First-principles data

[r2SCAN] rhombohedral Cd4SSeTe2 [R3m]: lowest optical phonon at the zone centre (negative if imaginary) = 23.85 cm⁻¹
[HSE12] cubic ScV4W [F-43m]: lowest optical phonon at the zone centre (negative if imaginary) = -262.0 cm⁻¹
[PBEsol] cubic CLiLu [F-43m]: lowest optical phonon at the zone centre (negative if imaginary) = 414.0 cm⁻¹, mean lattice thermal conductivity at 300 K = 28.72 W/(m K), mean lattice thermal conductivity at 300 K with a single isotope of each element = 28.90 W/(m K), birefringence (extraordinary less ordinary index) = 0.000
[PBEsol] SrGaScS4 [P4/nbm]: lowest optical phonon at the zone centre (negative if imaginary) = 50.81 cm⁻¹, mean electronic relative permittivity = 5.729, long-wavelength refractive index (mean over directions) = 2.393, birefringence (extraordinary less ordinary index) = 0.199
[PET-MAD-S 1.6 (machine-learned potential)] triclinic Ag2AlGaTe6Zn2 [P1], under 6 GPa: lowest optical phonon at the zone centre (negative if imaginary) = 21.94 cm⁻¹
[PET-OMat-S+D3(BJ) (machine-learned potential)] CsKBr2 [Fm-3m]: lowest optical phonon at the zone centre (negative if imaginary) = 69.22 cm⁻¹
[SevenNet-0 (machine-learned potential)] orthorhombic BeS4Zn3 [Amm2]: lowest optical phonon at the zone centre (negative if imaginary) = 77.92 cm⁻¹
[PET-OMat-S (machine-learned potential)] tetragonal CoHfPdSi2 [I-4m2]: lowest optical phonon at the zone centre (negative if imaginary) = 107.1 cm⁻¹
[PBEsol] trigonal Al2LaPt2Zn [P-3m1], in the MgLaPt2Al2 lattice: lowest optical phonon at the zone centre (negative if imaginary) = 56.48 cm⁻¹
[HSE06] La4NiGa3 [Pmm2]: lowest optical phonon at the zone centre (negative if imaginary) = -42.75 cm⁻¹
[r2SCAN] tetragonal lithium zinc orthophosphate (LiZnPO4) [I-4]: lowest optical phonon at the zone centre (negative if imaginary) = 172.7 cm⁻¹
[PET-OMAD-S (machine-learned potential)] trigonal AgH6RhTl2 [P-3m1]: lowest optical phonon at the zone centre (negative if imaginary) = -211.8 cm⁻¹
[PET-OMat-S (machine-learned potential)] tetragonal Ni2Sc3Zn [P4/mmm], +2.4% (100) biaxial strain, out-of-plane dimension fixed: lowest optical phonon at the zone centre (negative if imaginary) = 83.19 cm⁻¹
[PBEsol] trigonal C2NbSi2W3 [P3m1]: lowest optical phonon at the zone centre (negative if imaginary) = 78.89 cm⁻¹
[HSE06] tetragonal AlMnSi [I4/mmm]: lowest optical phonon at the zone centre (negative if imaginary) = 132.3 cm⁻¹
[r2SCAN] Co2STe [P-4m2]: lowest optical phonon at the zone centre (negative if imaginary) = 87.76 cm⁻¹